Calculated properties

| Crystal | Symmetry | Method | Result |
|---|---|---|---|
| rhombohedral VSiCSn | R3m | rev-vdW-DF2 | unit cell volume (hexagonal axes) 391.7 Å³; number of formula units Z 6 |
| tetragonal NiGe2 (nickel digermanide) | I4/mcm | HISS | volume of the conventional unit cell (Z = 4) 167.3 Å³ |
| rhombohedral MgV2TaO6 | R3 | CHGNet 0.3.0 (machine-learned potential) | cell volume V (hexagonal axes) 340.2 Å³; number of formula units Z 3 |
| monoclinic MgCd3Zn2S6 | Cm | r²SCAN | cell volume 549.2 Å³; number of atoms in the cell 24 |
| Cd4SeSPo2 | Ama2 | GGA-PBEsol | unit cell volume 1006 Å³; number of atoms in the cell 32 |
| orthorhombic ScNbB3 | Cmcm | r²SCAN | cell volume 210.3 Å³; number of atoms in the cell 20; volume per atom 10.52 Å³ |
| rhombohedral LiPb2InI6 | R3 | r2SCAN+rVV10 | unit-cell volume (hexagonal axes, 30 atoms) 1212 Å³ |
| ZrHS | P-6m2 | r²SCAN | conventional cell volume (Z = 1) 38.49 Å³ |